Rb3GdCl6 (P21/c) by r²SCAN+rVV10 => volume of the conventional unit cell (20 atoms) 668.2 Å³
LuHfN (P-6m2) by r2SCAN meta-GGA => conventional cell volume (Z = 2) 99.65 Å³, volume per atom 16.61 Å³
CuZnAlWN4 (I-4) by HSE06 hybrid DFT => cell volume 187.8 Å³, number of atoms in the cell 16
ScCoGe (Pnma) by r2SCAN meta-GGA => volume of the unit cell (Z = 4) 184.8 Å³
PdInGa (F-43m) by DFT (PBEsol) => volume of the unit cell 232.4 Å³, number of formula units Z 4, volume per atom 19.37 Å³
Ca7SnNb8F48 (Cm) by r2SCAN meta-GGA => volume of the conventional unit cell (128 atoms) 2412 Å³
Ti8Mo2NiPt (I4/mmm) by r²SCAN+rVV10 => unit cell volume (Z = 2) 373.1 Å³
TiAs2O7 (C2/c) by r2SCAN meta-GGA => volume of the conventional unit cell 505.2 Å³, number of formula units Z 4
HfPd4Au2 (P1) by r2SCAN meta-GGA => cell volume 226.8 Å³, number of atoms in the cell 14, volume per atom 16.20 Å³
WReRuGa (F-43m) by DFT (PBE) => unit cell volume 237.0 Å³, number of formula units Z 4
Ba2Zn2As2O (I4/mmm) by r2SCAN meta-GGA => unit-cell volume (Z = 2) 327.2 Å³
Rb2VF2Cl4 (C2/m) by r2SCAN meta-GGA => unit cell volume 460.4 Å³, number of atoms in the cell 18
ZnRh2NiC (P4/mmm) by r2SCAN meta-GGA => unit cell volume (Z = 1) 59.89 Å³
Ti3In2Al (P4/mmm) by HSE06 hybrid DFT => volume of the unit cell 107.4 Å³, number of formula units Z 1
Mn7Sb2S10 (C2) by r²SCAN+rVV10 => cell volume (38 atoms) 835.6 Å³
CuTi2SbP2 (Pmm2) by SG4 => conventional cell volume 93.29 Å³, number of formula units Z 1, volume per atom 15.55 Å³
Ti3Cu (Pm-3m) by BLYP => unit cell volume 64.47 Å³, number of atoms in the cell 4
HfTi2TaSi8 (Pm) by DFT (PBEsol) => unit cell volume (Z = 1) 175.8 Å³
LiRuO3 (P21/m) by DFT (PBEsol) => volume of the unit cell 115.5 Å³, number of atoms in the cell 10, volume per atom 11.55 Å³
Nb3P (I-4) by r2SCAN meta-GGA => cell volume (32 atoms) 527.4 Å³
ordered Sn0.5Si0.5O2 (F-43m) by DFT (PBEsol) => unit cell volume 536.9 Å³, number of atoms in the cell 24
NbMo (Pm-3m) by DFT (PBEsol) => conventional cell volume 32.50 Å³, number of formula units Z 1, volume per atom 16.25 Å³
sphalerite ZnSe by DFT (PBEsol) => cell volume V 179.2 Å³, number of formula units Z 4, volume per atom 22.40 Å³
Li2SbPO2F6 (P1) by r2SCAN meta-GGA => unit cell volume (24 atoms) 335.3 Å³
rutile SnO2 (P42/mnm) by DFT (PBEsol) => cell volume V (Z = 2) 73.29 Å³
In4P2AsSb (Pmm2) by r2SCAN meta-GGA => volume of the unit cell 228.6 Å³, number of formula units Z 1
RhPt2Ga2 (P-3m1) by r2SCAN meta-GGA => unit-cell volume (5 atoms) 77.10 Å³
TaVO4 (I41md) by r²SCAN+U => unit-cell volume (Z = 12) 800.6 Å³
V3MoSi2 (Cmmm) by DFT (PBEsol) => unit cell volume 157.3 Å³, number of formula units Z 2
L21 Ni2NbSn by r2SCAN meta-GGA => conventional cell volume 232.6 Å³, number of atoms in the cell 16, volume per atom 14.54 Å³
Sc2Zr3Sn3 (P63/mcm) by r2SCAN meta-GGA => conventional cell volume 362.1 Å³, number of formula units Z 2, volume per atom 22.63 Å³
fcc Sn by r²SCAN+rVV10 => volume of the conventional unit cell 107.7 Å³, number of atoms in the cell 4